## Mg6ZrS8 (space group Fm-3m)
r2SCAN meta-GGA results
formation energy from the elements: -1.68 eV/atom

## triclinic Si3H10Cl2N2O4 (space group P-1)
rVV10 results
formation energy from the elements: -0.18 eV/atom

## monoclinic Ga5AsSb4 (space group Cm)
DFT-LDA results
formation energy from the elements: -0.17 eV/atom

## orthorhombic NbIBrCl2 (space group Immm)
r2SCAN+rVV10 results
formation energy from the elements: -1.23 eV/atom